DFT results

formula; symmetry; method; remark; piezoelectric constant e21 [C/m²]; piezoelectric constant e22 [C/m²]; piezoelectric constant e23 [C/m²]; piezoelectric constant e24 [C/m²]; piezoelectric constant e25 [C/m²]; piezoelectric constant e26 [C/m²]
NbP₂S₆; P1; r2SCAN+rVV10 and HSE06; signs depend on the cell's orientation; -0.03; 0.12; 0.04; 0.04; -0.06; 0.03